Calculated properties

ScSi3N5 (space group Pbca) by r2SCAN meta-GGA => unit cell volume 797.0 Å³, number of atoms in the cell 72, volume per atom 11.07 Å³